First-principles data

Crystal, Symmetry, Functional, Remark, Result
MoW, No. 74, DFT (r2SCAN), -, conventional cell volume (8 atoms) 126.6 Å³
CuMgNaF6, No. 149, vdW-DF-C09, -, unit cell volume 111.9 Å³; number of atoms in the cell 9
EuIn2As2, P63/mmc, DFT (PBEsol), -, volume of the unit cell (10 atoms) 268.8 Å³; volume per atom 26.88 Å³
PtBaS6, No. 2, hybrid DFT (HSE06), -, cell volume 242.0 Å³; number of formula units Z 1; volume per atom 30.25 Å³
Pd4In, P-6m2, DFT (PBE), -, cell volume (10 atoms) 168.3 Å³
PtCoSi2, No. 4, DFT (PBEsol), -, conventional cell volume 99.47 Å³; number of formula units Z 2
LiNa5As2, No. 12, PET-MAD-S 1.6 (machine-learned potential), -, unit cell volume 377.6 Å³; number of formula units Z 2
Cr2Fe3CoGa2C2, Fmmm, DFT (r2SCAN), -, volume of the conventional unit cell (40 atoms) 450.9 Å³; volume per atom 11.27 Å³
MnCr2SiSe6, R3, DFT (r2SCAN), -, "unit cell volume (hexagonal axes, Z = 3) 616.1 Å³"
ScYH6O6, No. 174, DFT (PBEsol), -, volume of the unit cell 110.0 Å³; number of formula units Z 1
D022 tantalum trialuminide, -, EAM (force field), -, cell volume V 134.7 Å³; number of formula units Z 2
BiY3Cl12, No. 229, PET-MAD-S 1.6 (machine-learned potential), -, volume of the unit cell 1197 Å³; number of formula units Z 2; volume per atom 37.41 Å³
KLiPdO2, C2/m, DFT (PBEsol), -, unit cell volume (Z = 4) 314.6 Å³
Ga4Ni3CoGe4, No. 121, hybrid DFT (HSE06), -, conventional cell volume 344.3 Å³; number of formula units Z 2
Pd6RhFe, No. 123, DFT (r2SCAN), -, conventional cell volume 116.6 Å³; number of formula units Z 1; volume per atom 14.58 Å³
Fe2YSi2, No. 139, DFT (r2SCAN), -, cell volume 147.5 Å³; number of atoms in the cell 10
Cr6V7, No. 166, DFT (PBEsol), -, volume of the unit cell (hexagonal axes) 485.9 Å³; number of atoms in the cell 39
Au4Ta, No. 139, HSEsol, -, volume of the unit cell (Z = 2) 169.5 Å³
gallium tantalate, No. 65, PET-OMat-S (machine-learned potential), -, unit cell volume (Z = 2) 135.9 Å³
ScYN2, No. 5, DFT (r2SCAN), -, unit cell volume 314.3 Å³; number of formula units Z 6
Mo4W3Nb2, No. 164, DFT (r2SCAN), -, conventional cell volume 145.5 Å³; number of atoms in the cell 9
ZrSnS4, Pmn21, r2SCAN+rVV10, -, unit cell volume 284.9 Å³; number of formula units Z 2
W4YbC4, No. 87, DFT (r2SCAN), -, unit cell volume 224.1 Å³; number of formula units Z 2
AlNiAgTi, No. 99, MACE-MPA-0 (machine-learned potential), -, unit cell volume 59.50 Å³; number of formula units Z 1; volume per atom 14.87 Å³
AgAu3Se2, R-3m, DFT (PBEsol), -, cell volume (hexagonal axes) 355.6 Å³; number of formula units Z 3
CdCu2GeTe4, No. 121, r2SCAN+rVV10, -, unit cell volume 451.5 Å³; number of formula units Z 2
Al2InP2N, No. 119, DFT (PBEsol), -, volume of the unit cell (Z = 2) 211.6 Å³; volume per atom 17.63 Å³
MgCdTe2, P3m1, DFT (PBE), -, unit-cell volume 141.5 Å³; number of atoms in the cell 4; volume per atom 35.37 Å³
inverse Heusler CoMn2Si, -, DFT (PBEsol), -, cell volume (16 atoms) 170.8 Å³
Zn2Sn2AsP3, C2, DFT (r2SCAN), -, cell volume 371.7 Å³; number of formula units Z 2
TiSiSe, No. 129, DFT (r2SCAN), doubtful: it relaxed to a cell whose proportions differ from the given one's by over 8%, unit cell volume (Z = 2) 104.4 Å³
TlCu3In6GeSe13, R3, r2SCAN+rVV10, -, volume of the unit cell (hexagonal axes) 1908 Å³; number of formula units Z 3